Calculated properties

Calculations on hexagonal Hf4TlC3 in P63/mmc, hexagonal with r²SCAN yield an enthalpy of formation of -0.9 eV per atom. Calculations on tetragonal MgScAuPt in P4mm, tetragonal with PET-MAD-S 1.6 (machine-learned potential) yield a Hill-averaged shear modulus GH of 35.46 GPa, a Hill-averaged Young's modulus of 94.18 GPa, a c11 of 121.7 GPa, a c12 of 81.34 GPa, a c13 of 76.73 GPa and a c33 of 110.9 GPa. With r²SCAN, we obtain for TiFe7 in Im-3m a shear modulus of 43 GPa. With r²SCAN+rVV10, we obtain for hexagonal PbSe in P63/mmc, hexagonal a main component Vzz of the EFG tensor at Pb of 3.04 ×10²¹ V/m², an EFG asymmetry parameter η at the Pb site of 0.00, a main component Vzz of the EFG tensor at Se of -1.69 ×10²¹ V/m² and an EFG asymmetry parameter η at the Se site of 0.00. Calculations on monoclinic Cs2CeSnS4 in P2/m, monoclinic with r²SCAN yield a bandgap (r2SCAN, SOC not included) of 0.29 eV. With r²SCAN+rVV10, we obtain for TiMn3RuP4 in P21/m a ρ_calc of 5.74 g/cm3, a formation energy with respect to competing phases of 66 meV atom⁻¹, a cohesive energy per atom of 4.75 eV per atom and a N(EF) of 0.45 per eV per atom. With r²SCAN+U, we obtain for rhombohedral La2CoGaO6 in R-3, rhombohedral (at 300 K) an a-axis lattice thermal conductivity of 3.0 W/(m·K), a κ_lat (b axis) of 3.0 W/(m·K) and a lattice part of the thermal conductivity along c of 3.9 W/(m·K). With r²SCAN, we obtain for tetragonal LaNiCuSn2 in P4/nmm, tetragonal a colour parameter L* of 77, an a* coordinate in CIELAB color space of 1, a colour coordinate b* of 8 and a C* value in CIELAB color space of 8. Calculations on hexagonal Al3Y2GaN6 in P-6m2, hexagonal with PBEsol yield an enthalpy of formation of -1.0 eV per atom. Calculations on Li_Mg in β-MgSO4 with r²SCAN with HSE06 band edges (remark: further charges may be stable) yield a (-/0) level relative to the valence band maximum of 1.85 eV and a (-/0) level's depth below the conduction band minimum of 5.99 eV. Calculations on tetragonal AgBiW2O8 in I-4, tetragonal with HSE06 yield a high-frequency dielectric constant of 4.67, a refractive index of 2.16, a birefringence Δn of 0.063, a reflectance R (hν < Eg) of 0.135 and an αe of 21.2 Å³ per formula unit. With r²SCAN+rVV10, we obtain for tetragonal Rb2AuBr5 in I4mm, tetragonal a mh (∥ ab) of 0.82 m_0 and a hole effective mass along c of 2.9 m_0.